First-principles data

| crystal | space group | theory | unit cell volume [Å³] | number of formula units Z |
|---|---|---|---|---|
| ThCr2Si2-type LaCo2P2 | I4/mmm | r²SCAN | 159.1 | 2 |